Simulation summary

formula & space group & theory & mean distance from the Cd site to its 6 nearest neighbours [Å] \\
\hline
monoclinic Sn$_4$Cd$_2$S$_3$Te$_3$ & P2/m & r²SCAN & 2.997 \\